{"formula": "PdCo2MnNi4", "sg": "#115", "xc": "LDA (VWN)", "remark": "another spin order may be lower", "net moment [μB/formula unit]": 8.45}